## C14H14CdCl2N2O4 (P-1)
r2SCAN+rVV10 results
bulk modulus B_0: 18 GPa

## a-Sn–Al–In–O (23.3 at.% Sn, 9.9 at.% Al, 2.1 at.% In and 64.7 at.% O)
r2SCAN with HSE06's shift results
remark: a learned potential made the glass
calculated optical band gap (Tauc): 2.737 eV
refractive index n at λ = 633 nm: 1.961

## Hf2RuGa3 (P6_3/mmc, no. 194)
r²SCAN results
distance between nearest gallium atoms: 2.56 Å
distance between the nearest ruthenium and gallium atoms: 2.59 Å
distance between the nearest hafnium and gallium atoms: 2.97 Å

## Mn3S4 (Fd-3m, no. 227)
r²SCAN results
magnetic moment per atom: 1.14 μ_B/atom

## LiTlBaMgMoO4(PO4)2 (P-3, no. 147)
r2SCAN+rVV10 results
formation energy per atom: -2.42 eV atom⁻¹

## Ta2S (Pbcm, no. 57)
r²SCAN results
color coordinate L*: 78
redness (a*): 0.00
color parameter b*: 3
CIE 1976 a,b chroma: 3

## Sc3Ir3Ge2Si (P-62m)
r²SCAN results
ρλ product along the least favorable axis: 90.1 ×10⁻¹⁶ Ω m²

## LaCuOTe (001) (P4/nmm, no. 129), top layer a half layer of Cu, then Te
r²SCAN results
surface formation energy: 0.67 J m⁻²

## HfSnSe4 (P4_122, no. 91)
r²SCAN results
ρ: 6.31 g/cc
energy above the convex hull of competing phases: 55 meV/atom
energy of cohesion: 4.22 eV atom⁻¹

## C impurity in Ag at T = 550 K
r²SCAN results
intergranular segregation free energy: -0.224 eV
GB segregation energy at the energetically preferred site: -0.491 eV
excess volume per solute atom: 10.6 Å3

## alpha-WCl6, at 4.5 gigapascals
LDA results
calculated min. direct gap: 1.338 eV

## Pd2CuAu6 (C2/m)
r²SCAN results
small-sphere absorption in water over the 400–700 nm range: 23 μm²/μm³
small-sphere absorption in water over the 700–1350 nm range: 4.2 μm²/μm³

## Zr3C2Sb (P6_3/mmc, no. 194)
r²SCAN results
small-sphere absorption in water over the 400–700 nm range: 19 μm²/μm³
small-sphere absorption in water over the 700–1350 nm range: 5.4 μm²/μm³

## Pt4AsP6N (P1, no. 1)
r²SCAN results
mean nearest-neighbour (NN) separation for arsenic: 2.234 Å

## Ba4LaTa3O12 (Im-3m, no. 229)
r²SCAN results
density of states at the Fermi energy: 0.28 per eV per atom

## YCoGa (Pnma), double counting: fixed, bands: pbesol, kelvin: 600
PBEsol+DMFT at 600 K with a fixed double counting results
percentage of magnetic-ion-derived states at the poorer edge of the DMFT gap E_g, reported as 0 if E_g is zero or set by a wide band: 0.00 %

## monoclinic As2Te3, Hf atom occupying an As lattice site, 4i site at (0.29, 0, 0.86), under the growth conditions most favorable for the defect
r2SCAN+rVV10 with HSE06 band edges results
formation energy with the Fermi level at midgap: 0.52 eV

## Co2PdSiO4 (Fmm2, no. 42), (001)-plane biaxial strain: +3%
r²SCAN results
volume per atom: 11.9 A^3/atom

## ScUS3 (Cmcm, no. 63)
r²SCAN results
r.m.s. amplitude of vibration of scandium parallel to the a axis at 298 K: 0.083 Å
b-axis RMS displacement of Sc at 298 K: 0.081 Å
u_rms,∥c(Sc, 298 K): 0.077 Å
r.m.s. amplitude of vibration of uranium parallel to the a axis at 298 K: 0.068 Å
b-axis RMS displacement of U at 298 K: 0.082 Å
u_rms,∥c(U, 298 K): 0.095 Å

## Zr2ZnSb (P2_1/m, no. 11)
r²SCAN results
formation energy per atom: -0.62 eV atom⁻¹

## CsCeSnS4 (P21/m)
r2SCAN+rVV10 results
energy above hull (E_hull): 20 meV/atom
energy of cohesion: 4.45 eV atom⁻¹
ρ: 4.10 g/cc
formation energy with SOC: -1.460 eV atom⁻¹

## CrMnCoGe (F-43m, no. 216)
r²SCAN results
plasma frequency: 2.72 eV
Fermi velocity v_F (rms): 3.63 ×10⁵ m/s
ρ_0λ product: 25.5 ×10⁻¹⁶ Ω m²
current spin polarization: 100 %

## Na4SrAs2 (R-3m)
r2SCAN+rVV10 shifted to the HSE06 gap results
calculated absorption onset energy minus bandgap: 0.10 eV
energy at which direct absorption first reaches 10 per micrometre: 2.30 eV
direct optical absorption coefficient α at λ = 589 nm: 7.9 per μm
ideal solar cell efficiency η (thickness L = 0.5 μm, direct absorption): 29.8 %

## FeCl3F4 (P-1, no. 2)
r2SCAN+U+rVV10 results
density of states at the Fermi energy: 0.27 per eV per atom